{"formula": "orthorhombic Al1 Ir5", "sg": "#65", "xc": "DFT (r2SCAN)", "absorption of a small sphere in water (400 to 700 nm) [μm²/μm³]": 8.8, "absorption of a small sphere in water (700 to 1350 nm) [μm²/μm³]": 2.7}
{"formula": "hexagonal Bi1 Ni2 Te2", "sg": "#194", "xc": "r²SCAN+rVV10", "absorption of a small sphere in water (400 to 700 nm) [μm²/μm³]": 15, "absorption of a small sphere in water (700 to 1350 nm) [μm²/μm³]": 5.2}
{"formula": "Pd3Ge", "sg": "I4/mcm", "xc": "DFT (r2SCAN)", "absorption of a small sphere in water (400 to 700 nm) [μm²/μm³]": 14, "absorption of a small sphere in water (700 to 1350 nm) [μm²/μm³]": 3.5}
{"formula": "trigonal C1 Ge6 Sc10", "sg": "#162", "xc": "DFT (r2SCAN)", "absorption of a small sphere in water (400 to 700 nm) [μm²/μm³]": 14, "absorption of a small sphere in water (700 to 1350 nm) [μm²/μm³]": 5.1}
{"formula": "tetragonal As2 Hg1 Sn1", "sg": "#122", "xc": "r²SCAN+rVV10", "absorption of a small sphere in water (400 to 700 nm) [μm²/μm³]": 11, "absorption of a small sphere in water (700 to 1350 nm) [μm²/μm³]": 3.5}
{"formula": "Ba2CuSb3", "sg": "Fmmm", "xc": "r²SCAN+rVV10", "absorption of a small sphere in water (400 to 700 nm) [μm²/μm³]": 16, "absorption of a small sphere in water (700 to 1350 nm) [μm²/μm³]": 5.0}
{"formula": "tetragonal Ir1 La2 O2 P2 Rh1", "sg": "#115", "xc": "DFT (r2SCAN)", "absorption of a small sphere in water (400 to 700 nm) [μm²/μm³]": 11, "absorption of a small sphere in water (700 to 1350 nm) [μm²/μm³]": 9.2}
{"formula": "triclinic Ag1 Al1 Ga6", "sg": "#2", "xc": "DFT (r2SCAN)", "absorption of a small sphere in water (400 to 700 nm) [μm²/μm³]": 6.1, "absorption of a small sphere in water (700 to 1350 nm) [μm²/μm³]": 1.8}
{"formula": "hexagonal Nb1 Sc6 Te2", "sg": "#189", "xc": "DFT (r2SCAN)", "absorption of a small sphere in water (400 to 700 nm) [μm²/μm³]": 18, "absorption of a small sphere in water (700 to 1350 nm) [μm²/μm³]": 4.5}
{"formula": "orthorhombic Al1 La6 Mg5", "sg": "#65", "xc": "DFT (r2SCAN)", "absorption of a small sphere in water (400 to 700 nm) [μm²/μm³]": 18, "absorption of a small sphere in water (700 to 1350 nm) [μm²/μm³]": 4.5}
{"formula": "tetragonal La2 Pt4 Rh1 Sn3", "sg": "#115", "xc": "DFT (r2SCAN)", "absorption of a small sphere in water (400 to 700 nm) [μm²/μm³]": 18, "absorption of a small sphere in water (700 to 1350 nm) [μm²/μm³]": 5.9}
{"formula": "orthorhombic Au1 Ni2 Ti1", "sg": "#59", "xc": "DFT (r2SCAN)", "absorption of a small sphere in water (400 to 700 nm) [μm²/μm³]": 8.7, "absorption of a small sphere in water (700 to 1350 nm) [μm²/μm³]": 3.7}
{"formula": "orthorhombic Se2 Te1 Tl4", "sg": "#63", "xc": "r²SCAN+rVV10", "absorption of a small sphere in water (400 to 700 nm) [μm²/μm³]": 12, "absorption of a small sphere in water (700 to 1350 nm) [μm²/μm³]": 5.3}
{"formula": "Nb2Pd4Au3", "sg": "C2/m", "xc": "DFT (r2SCAN)", "absorption of a small sphere in water (400 to 700 nm) [μm²/μm³]": 8.9, "absorption of a small sphere in water (700 to 1350 nm) [μm²/μm³]": 3.5}
{"formula": "orthorhombic Cu2 Mg2 Zn1", "sg": "#71", "xc": "DFT (r2SCAN)", "absorption of a small sphere in water (400 to 700 nm) [μm²/μm³]": 17, "absorption of a small sphere in water (700 to 1350 nm) [μm²/μm³]": 2.2}
{"formula": "tetragonal In1 Pd4 Zn2 Zr1", "sg": "#123", "xc": "DFT (r2SCAN)", "absorption of a small sphere in water (400 to 700 nm) [μm²/μm³]": 14, "absorption of a small sphere in water (700 to 1350 nm) [μm²/μm³]": 8.1}